Simulation summary

| Crystal | Symmetry | Case | Theory | Remark | Result |
|---|---|---|---|---|---|
| hcp Y | P63/mmc | +1% biaxial strain in the (0001) plane | MEAM (force field) | - | strain energy Es 1.728 meV per atom; avg. in-plane stress (+ = tension) 0.823 GPa |
| Li4PdO4 | C2/m | spin-unpolarized | r2SCAN | - | formation energy per atom -1.6 eV/atom |
| BiIrTe | P213 | - | r2SCAN | - | ε∞ 23.51; lowest optical phonon frequency ω_opt(Γ) 78 1/cm; highest zone-centre vibrational frequency including the LO shift 192 1/cm; mean infrared-active phonon frequency 121 1/cm |
| CaMg2Bi2 | P-3m1 | - | r2SCAN | - | min. optical phonon freq. at Γ (imag. as negative) 58.58 1/cm |
| NbMnCoAl | F-43m | - | WC | - | min. optical phonon freq. at Γ (imag. as negative) 213.8 1/cm |
| Co2WCl7 | P2/c | - | r²SCAN+U+rVV10 | - | μ0M 0.40 T |
| zinc-blende BeS | - | at p = 12 GPa | PBEsol | without LO-TO splitting | highest-frequency Γ mode without LO–TO splitting 665 1/cm |
| BaAgSn3 | I4mm | - | r2SCAN | - | ρ 6.88 g/cc; cohesive energy (E_coh) 3.38 eV/atom; DOS at EF 0.245 per eV per atom |
| HfNb2 | P-3m1 | - | r²SCAN+rVV10 | doubtful: it includes the strain energy of another functional's geometry | formation energy per atom 0.1 eV/atom |
| NaBaRhH6 | F-43m | - | r2SCAN | - | calculated minimum direct band gap 3.39 eV |
| Ni2TeO6 | P312 | - | r²SCAN+U | - | ρ 6.13 g/cc; energy above the convex hull of competing phases 72 meV per atom |
| VCr4Al2C3 | R-3m | spin-unpolarized | r2SCAN | - | shear modulus μ 142 GPa; elastic modulus 350 GPa |